orthorhombic ZnGd2BaO5 (space group Pnma) by DFT-r2SCAN => isochoric heat capacity (50 K) 43.2 J/(mol K), isochoric heat capacity (100 K) 99.0 J/(mol K), isochoric heat capacity (200 K) 163.8 J/(mol K), isochoric heat capacity (298 K) 191.7 J/(mol K), isochoric heat capacity (600 K) 215.1 J/(mol K), isochoric heat capacity (1000 K) 221.4 J/(mol K)
rhombohedral ZrMgO3 (space group R3c) by r2SCAN, quasi-harmonic to first order, at constant pressure, with the electrons' part, if any => heat capacity at constant pressure at 300 K by r2SCAN 96.5 J/(mol K)
orthorhombic ZnAg (space group Cmmm) by DFT-r2SCAN => energy above hull 15 meV/atom, cohesive energy 2.20 eV/atom, states at Fermi level 0.25 per eV per atom, unenhanced Sommerfeld coefficient 1.18 mJ/(mol K²), density 9.27 g/cm³
Y2Mo3Ge4 (space group P21/c) by DFT-r2SCAN => energy above hull 12 meV/atom, cohesive energy 5.07 eV/atom, states at Fermi level 0.35 per eV per atom, unenhanced Sommerfeld coefficient 7.47 mJ/(mol K²), density 7.88 g/cm³
triclinic MoEuON2 (space group P1) by DFT-r2SCAN => energy above hull 0.0 meV/atom, cohesive energy 5.60 eV/atom, states at Fermi level 0.68 per eV per atom, unenhanced Sommerfeld coefficient 7.95 mJ/(mol K²), density 7.74 g/cm³
SrCuSe2 (space group Cmcm) by PBEsol+DMFT => electronic heat capacity coefficient γ 1.544 mJ/(mol K²)
monoclinic ZnAuNb2 (space group P21/m) by DFT-r2SCAN => energy above hull 108 meV/atom, cohesive energy 4.54 eV/atom, states at Fermi level 0.82 per eV per atom, unenhanced Sommerfeld coefficient 7.68 mJ/(mol K²), density 11.13 g/cm³, formation energy with spin-orbit coupling -0.120 eV/atom
orthorhombic MoZrHf2N2 (space group Amm2) by PBEsol+DMFT => electronic heat capacity coefficient γ 8.364 mJ/(mol K²)